First-principles data

Calculations on BaInBi4 (F-43m) with r2SCAN+rVV10 yield an absorptive part of the interband relative permittivity at 3 eV of 12 and an absorptive part of the interband relative permittivity at 5 eV of 4.4.
With r2SCAN meta-GGA, we obtain for TiRh2Ir (P4/mmm) a minimum Rh–Rh interatomic distance of 2.70 angstrom and a NN Ti–Ir separation of 2.70 angstrom.